Computed values

Q: What does rVV10 give for InBN2 in P-6m2?
A: The cell volume (4 atoms) is 62.05 Å³.

Q: What does DFT-PBEsol give for SiSO in I2_12_12_1?
A: The volume of the unit cell (12 atoms) is 219.4 Å³.